First-principles data

β-lithium orthovanadate by r2SCAN+rVV10 → unit-cell volume (16 atoms) 165.3 Å³, volume per atom 10.33 Å³
L12 NbRu$_3$ by DFT (PBE) → cell volume V (4 atoms) 59.31 Å³, volume per atom 14.83 Å³
orthorhombic Rb$_2$K$_2$Sr$_3$CaSb$_4$ (No. 42) by DFT (PBEsol) → conventional cell volume 2040 Å³, number of atoms in the cell 48
monoclinic CsCuFeF$_6$ (No. 4) by r2SCAN+rVV10 → volume of the conventional unit cell (Z = 4) 543.6 Å³, volume per atom 15.10 Å³